Simulation summary

crystal	symmetry	theory	result
Nb<sub>2</sub>CrMn intermetallic	Fm-3m	PET-OMat-S (machine-learned potential)	unit cell volume 235.3 Å³; number of formula units Z 4; volume per atom 14.71 Å³
MnFeIrSn intermetallic	Pmmm	PBEsol	unit cell volume (Z = 1) 57.60 Å³; volume per atom 14.40 Å³
CdZnTe2	R3m	r²SCAN	unit cell volume (hexagonal axes) 381.9 Å³; number of atoms in the cell 12
titanium silicide (Ti<sub>2</sub>Si)	I4/mcm	PBEsol	unit cell volume (Z = 4) 181.5 Å³
palladium cadmium antimonide (PdCdSb)	F-43m	r2SCAN+rVV10	unit cell volume 258.8 Å³; number of atoms in the cell 12
Nd<sub>4</sub>B<sub>4</sub>C<sub>4</sub>TeSe<sub>2</sub>	Cmce	r2SCAN+rVV10	unit cell volume (Z = 4) 952.8 Å³
WMoRe<sub>2</sub> intermetallic	P4/mmm	PBE	unit cell volume 62.00 Å³; number of atoms in the cell 4
HfTi<sub>2</sub>CN<sub>2</sub>	Immm	PBEsol	unit cell volume 123.4 Å³; number of formula units Z 2
Ca<sub>3</sub>AuSn<sub>3</sub> intermetallic	C2/m	r²SCAN	unit cell volume (Z = 4) 772.5 Å³
Ta5Ag	P2/m	r²SCAN	unit cell volume 107.0 Å³; number of atoms in the cell 6
GePbSi<sub>2</sub>C<sub>3</sub>Sn	Pm	r²SCAN	unit cell volume (Z = 1) 127.9 Å³; volume per atom 15.99 Å³
lanthanum iron fluoride (LaFeF<sub>6</sub>)	Fm-3m	HSE06	unit cell volume 621.2 Å³; number of formula units Z 4
AgCu<sub>2</sub>Sn intermetallic	F-43m	PBE	unit cell volume 262.4 Å³; number of atoms in the cell 16
Au<sub>3</sub>Zn<sub>8</sub> intermetallic	C2/m	HSE06	unit cell volume 335.5 Å³; number of atoms in the cell 22
Ba<sub>2</sub>Au<sub>2</sub>Sn intermetallic	Immm	PET-OMat-S (machine-learned potential)	unit cell volume (Z = 2) 314.0 Å³
PtAu<sub>3</sub> intermetallic	P4/mmm	r²SCAN	unit cell volume 67.63 Å³; number of formula units Z 1